Calculated properties

G₀W₀@r²SCAN run on O3 Sm2 (space group C2/m) (remark: 4f levels left out) finished: theoretical smallest vertical QP gap minus fundamental QP gap (G₀W₀ without e–h interaction) = 0.14 eV
G₀W₀@r²SCAN run on Ag1 B1 C4 N4 (space group P4̄3m) finished: theoretical smallest vertical QP gap minus fundamental QP gap (G₀W₀ without e–h interaction) = 0.07 eV